DFT results

DFT (r2SCAN) gives NbV<sub>4</sub>Sn in F-43m, cubic an E<sub>hull</sub> of 103 meV per atom, an atomization energy per atom of 4.75 eV per atom, a density of states at the Fermi energy of 1.43 per eV per atom, an unrenormalised electronic heat capacity coefficient of 20.16 mJ/(mol K²), a theoretical density of 7.53 g/cm³ and a formation energy with SOC of -0.021 eV per atom.
DFT (r2SCAN) gives Sm3Cu4Ge4 in Immm an E<sub>hull</sub> of 0.0 meV per atom, a density of states at the Fermi energy of 0.20 per eV per atom, an unrenormalised electronic heat capacity coefficient of 5.3 mJ/(mol K²) and a theoretical density of 8.27 g/cm³.
DFT (r2SCAN) gives ScZrAl<sub>2</sub> in Amm2, orthorhombic an E<sub>hull</sub> of 52 meV per atom, an atomization energy per atom of 4.68 eV per atom, a density of states at the Fermi energy of 0.71 per eV per atom, an unrenormalised electronic heat capacity coefficient of 6.72 mJ/(mol K²) and a theoretical density of 3.99 g/cm³.
DFT (r2SCAN) gives Hf<sub>2</sub>TaRh<sub>5</sub> in Pbam, orthorhombic an E<sub>hull</sub> of 0.0 meV per atom, an atomization energy per atom of 6.84 eV per atom, a density of states at the Fermi energy of 0.32 per eV per atom, an unrenormalised electronic heat capacity coefficient of 6.08 mJ/(mol K²), a theoretical density of 13.77 g/cm³ and a formation energy with SOC of -0.862 eV per atom.
DFT (r2SCAN) predicts that La<sub>2</sub>PdPt<sub>3</sub>In<sub>2</sub> in P3m1, trigonal has an E<sub>hull</sub> of 11 meV per atom, an atomization energy per atom of 5.22 eV per atom, a density of states at the Fermi energy of 0.47 per eV per atom, an unrenormalised electronic heat capacity coefficient of 8.88 mJ/(mol K²), a theoretical density of 11.28 g/cm³ and a formation energy with SOC of -0.964 eV per atom.
r2SCAN+rVV10 predicts that Mg<sub>2</sub>ZnBi<sub>2</sub> in Ibam, orthorhombic has an E<sub>hull</sub> of 57 meV per atom, an atomization energy per atom of 2.23 eV per atom, a density of states at the Fermi energy of 0.16 per eV per atom, an unrenormalised electronic heat capacity coefficient of 1.85 mJ/(mol K²), a theoretical density of 7.06 g/cm³ and a formation energy with SOC of -0.127 eV per atom.
DFT (r2SCAN) gives TmMg<sub>2</sub> Laves phase an E<sub>hull</sub> of 0.0 meV per atom, a density of states at the Fermi energy of 0.81 per eV per atom, an unrenormalised electronic heat capacity coefficient of 5.73 mJ/(mol K²) and a theoretical density of 4.79 g/cm³.
DFT (r2SCAN) predicts that Ba2RhHfO6 in Fm-3m has an E<sub>hull</sub> of 12 meV per atom, an atomization energy per atom of 6.04 eV per atom, a density of states at the Fermi energy of 0.41 per eV per atom, an unrenormalised electronic heat capacity coefficient of 9.6 mJ/(mol K²), a theoretical density of 7.97 g/cm³ and a formation energy with SOC of -2.749 eV per atom.
DFT (r2SCAN) gives Sr<sub>2</sub>Au<sub>4</sub>Ge<sub>3</sub>Bi in P-4m2, tetragonal an E<sub>hull</sub> of 45 meV per atom, an atomization energy per atom of 3.61 eV per atom, a density of states at the Fermi energy of 0.40 per eV per atom, an unrenormalised electronic heat capacity coefficient of 9.4 mJ/(mol K²), a theoretical density of 9.96 g/cm³ and a formation energy with SOC of -0.488 eV per atom.
DFT (r2SCAN) gives TiSbS<sub>2</sub> in R-3m, rhombohedral an E<sub>hull</sub> of 100 meV per atom, an atomization energy per atom of 4.31 eV per atom, a density of states at the Fermi energy of 0.49 per eV per atom, an unrenormalised electronic heat capacity coefficient of 4.64 mJ/(mol K²), a theoretical density of 4.63 g/cm³ and a formation energy with SOC of -1.024 eV per atom.
Experimentally, RhSb (Pnma) has a density of 10.27 g/cm³ (X-ray). DFT (r2SCAN) gives RhSb in P63/mmc an E<sub>hull</sub> of 8 meV per atom, an atomization energy per atom of 4.51 eV per atom, a density of states at the Fermi energy of 0.43 per eV per atom, an unrenormalised electronic heat capacity coefficient of 2.04 mJ/(mol K²), a theoretical density of 9.73 g/cm³ and a formation energy with SOC of -0.508 eV per atom.
DFT (r2SCAN) predicts that Ti<sub>6</sub>NbRu<sub>5</sub> in Immm, orthorhombic has an E<sub>hull</sub> of 56 meV per atom, an atomization energy per atom of 6.15 eV per atom, a density of states at the Fermi energy of 0.66 per eV per atom, an unrenormalised electronic heat capacity coefficient of 18.8 mJ/(mol K²) and a theoretical density of 8.27 g/cm³.
DFT (r2SCAN) predicts that Fe<sub>3</sub>Pd<sub>3</sub>Pt<sub>2</sub> in Cmmm, orthorhombic has an E<sub>hull</sub> of 25 meV per atom, an atomization energy per atom of 4.93 eV per atom, a density of states at the Fermi energy of 0.53 per eV per atom, an unrenormalised electronic heat capacity coefficient of 9.92 mJ/(mol K²), a theoretical density of 12.84 g/cm³ and a formation energy with SOC of -0.215 eV per atom.
r2SCAN+rVV10 gives EuZrSb<sub>2</sub> in R-3m, rhombohedral an E<sub>hull</sub> of 0.0 meV per atom, an atomization energy per atom of 4.55 eV per atom, a density of states at the Fermi energy of 0.39 per eV per atom, an unrenormalised electronic heat capacity coefficient of 3.64 mJ/(mol K²), a theoretical density of 7.07 g/cm³ and a formation energy with SOC of -1.069 eV per atom.
DFT (r2SCAN) gives La<sub>2</sub>PtGa<sub>7</sub> in P4mm, tetragonal an E<sub>hull</sub> of 0.0 meV per atom, an atomization energy per atom of 4.11 eV per atom, a density of states at the Fermi energy of 0.26 per eV per atom, an unrenormalised electronic heat capacity coefficient of 6.2 mJ/(mol K²), a theoretical density of 7.91 g/cm³ and a formation energy with SOC of -0.764 eV per atom.
DFT (r2SCAN) predicts that YCoSn<sub>2</sub> in Immm, orthorhombic has an E<sub>hull</sub> of 80 meV per atom, an atomization energy per atom of 4.24 eV per atom, a density of states at the Fermi energy of 0.41 per eV per atom, an unrenormalised electronic heat capacity coefficient of 3.92 mJ/(mol K²), a theoretical density of 7.47 g/cm³ and a formation energy with SOC of -0.400 eV per atom.
DFT (r2SCAN) gives NiIr<sub>2</sub>Se<sub>4</sub> in Fd-3m, cubic an E<sub>hull</sub> of 26 meV per atom, an atomization energy per atom of 4.49 eV per atom, a density of states at the Fermi energy of 0.52 per eV per atom, an unrenormalised electronic heat capacity coefficient of 8.61 mJ/(mol K²), a theoretical density of 9.48 g/cm³ and a formation energy with SOC of -0.340 eV per atom.
DFT (r2SCAN) predicts that SrAg<sub>2</sub>O<sub>3</sub> in Pmmn, orthorhombic has an E<sub>hull</sub> of 73 meV per atom, an atomization energy per atom of 3.81 eV per atom, a density of states at the Fermi energy of 0.24 per eV per atom, an unrenormalised electronic heat capacity coefficient of 3.36 mJ/(mol K²) and a theoretical density of 6.33 g/cm³.
DFT (r2SCAN) predicts that Mg<sub>4</sub>Au<sub>3</sub>Ga in P4/mmm, tetragonal has an E<sub>hull</sub> of 24 meV per atom, an atomization energy per atom of 2.98 eV per atom, a density of states at the Fermi energy of 0.29 per eV per atom, an unrenormalised electronic heat capacity coefficient of 5.52 mJ/(mol K²), a theoretical density of 8.86 g/cm³ and a formation energy with SOC of -0.498 eV per atom.
DFT (r2SCAN) gives Pd<sub>2</sub>CuZn<sub>5</sub> in I4/mmm, tetragonal an E<sub>hull</sub> of 53 meV per atom, an atomization energy per atom of 2.74 eV per atom, a density of states at the Fermi energy of 0.28 per eV per atom, an unrenormalised electronic heat capacity coefficient of 5.28 mJ/(mol K²) and a theoretical density of 9.21 g/cm³.
DFT (r2SCAN) predicts that MnRhSn in P6<sub>3</sub>/mmc, hexagonal has an E<sub>hull</sub> of 27 meV per atom, an atomization energy per atom of 4.38 eV per atom, a density of states at the Fermi energy of 0.38 per eV per atom, an unrenormalised electronic heat capacity coefficient of 2.67 mJ/(mol K²), a theoretical density of 9.22 g/cm³ and a formation energy with SOC of -0.395 eV per atom.
DFT (r2SCAN) predicts that HfAg<sub>2</sub>Zn<sub>3</sub> in P6/mmm, hexagonal has an E<sub>hull</sub> of 150 meV per atom, an atomization energy per atom of 2.77 eV per atom, a density of states at the Fermi energy of 0.30 per eV per atom, an unrenormalised electronic heat capacity coefficient of 4.26 mJ/(mol K²), a theoretical density of 9.87 g/cm³ and a formation energy with SOC of -0.013 eV per atom.
DFT (r2SCAN) predicts that BaPt<sub>3</sub>GeP in Cmcm, orthorhombic has an E<sub>hull</sub> of 62 meV per atom, an atomization energy per atom of 5.20 eV per atom, a density of states at the Fermi energy of 0.35 per eV per atom, an unrenormalised electronic heat capacity coefficient of 4.98 mJ/(mol K²), a theoretical density of 10.4 g/cm³ and a formation energy with SOC of -0.763 eV per atom.
r2SCAN+rVV10 predicts that La<sub>4</sub>GeAsSe<sub>2</sub> in P2/m, monoclinic has an E<sub>hull</sub> of 2 meV per atom, an atomization energy per atom of 5.59 eV per atom, a density of states at the Fermi energy of 0.27 per eV per atom, an unrenormalised electronic heat capacity coefficient of 5.12 mJ/(mol K²) and a theoretical density of 6.11 g/cm³.
DFT (r2SCAN) predicts that TaFeAl in Amm2, orthorhombic has an E<sub>hull</sub> of 9 meV per atom, an atomization energy per atom of 5.71 eV per atom, a density of states at the Fermi energy of 0.48 per eV per atom, an unrenormalised electronic heat capacity coefficient of 3.42 mJ/(mol K²), a theoretical density of 10.23 g/cm³ and a formation energy with SOC of -0.309 eV per atom.
DFT (r2SCAN) predicts that HfTiFeRu in P4mm, tetragonal has an E<sub>hull</sub> of 67 meV per atom, an atomization energy per atom of 5.98 eV per atom, a density of states at the Fermi energy of 0.28 per eV per atom, an unrenormalised electronic heat capacity coefficient of 2.60 mJ/(mol K²), a theoretical density of 10.6 g/cm³ and a formation energy with SOC of -0.485 eV per atom.
DFT (r2SCAN) predicts that Ba4GdPd3O12 in C2/m has an E<sub>hull</sub> of 4 meV per atom, an atomization energy per atom of 4.94 eV per atom, a density of states at the Fermi energy of 0.41 per eV per atom, an unrenormalised electronic heat capacity coefficient of 19.4 mJ/(mol K²) and a theoretical density of 6.78 g/cm³.
DFT (r2SCAN) predicts that Ba<sub>2</sub>PtGe in Amm2, orthorhombic has an E<sub>hull</sub> of 60 meV per atom, an atomization energy per atom of 4.20 eV per atom, a density of states at the Fermi energy of 0.42 per eV per atom, an unrenormalised electronic heat capacity coefficient of 3.92 mJ/(mol K²), a theoretical density of 7.05 g/cm³ and a formation energy with SOC of -0.772 eV per atom.
r2SCAN+rVV10 predicts that BaAgSe2 in P4/nmm has an E<sub>hull</sub> of 58 meV per atom, an atomization energy per atom of 3.91 eV per atom, a density of states at the Fermi energy of 0.12 per eV per atom, an unrenormalised electronic heat capacity coefficient of 1.16 mJ/(mol K²) and a theoretical density of 6.39 g/cm³.
r2SCAN+rVV10 predicts that ordered Sn<sub>2</sub>SbTe<sub>0.5</sub>Se<sub>0.5</sub> in Fmm2, orthorhombic has an E<sub>hull</sub> of 37 meV per atom, an atomization energy per atom of 3.24 eV per atom, a density of states at the Fermi energy of 0.44 per eV per atom, an unrenormalised electronic heat capacity coefficient of 4.20 mJ/(mol K²), a theoretical density of 6.64 g/cm³ and a formation energy with SOC of -0.153 eV per atom.
DFT (r2SCAN) predicts that Mg<sub>4</sub>NbPd<sub>5</sub> in P4/mmm, tetragonal has an E<sub>hull</sub> of 27 meV per atom, an atomization energy per atom of 3.99 eV per atom, a density of states at the Fermi energy of 0.36 per eV per atom, an unrenormalised electronic heat capacity coefficient of 8.4 mJ/(mol K²) and a theoretical density of 7.63 g/cm³.
DFT (r2SCAN) gives Cu<sub>2</sub>Au<sub>3</sub>Al<sub>2</sub> in C2/m, monoclinic an E<sub>hull</sub> of 81 meV per atom, an atomization energy per atom of 3.81 eV per atom, a density of states at the Fermi energy of 0.27 per eV per atom, an unrenormalised electronic heat capacity coefficient of 4.41 mJ/(mol K²), a theoretical density of 12.06 g/cm³ and a formation energy with SOC of -0.211 eV per atom.